Crystal & Space group & Method & Result \\
\hline
AgCuIn & I4mm & r²SCAN & unit cell volume (Z = 2) 100.9 Å³ \\
lanthanum aluminate & Imma & r²SCAN & unit cell volume (Z = 4) 218.1 Å³ \\